Calculations on CoHgF₂ in R-3m, #166 (up-up-down-down antiferromagnetic order) with PBEsol (remark: doubtful) yield a total energy relative to the calculation initialised with parallel magnetic moments of 115.0 meV per Co atom.